Crystal; Symmetry; Case; Functional; Computed band gap [eV]
MgS; F-43m, #216; -; HSE06@PBE; 4.5
Mg3AsP; P3m1; 1 + 1 superlattice; GW (G0W0 from PBEsol); 1.5
CuKF₄; I4/mcm, #140; -; HSE; 3.4
Tl4(OCN)Cl3; P4mm; -; HSE; 3.0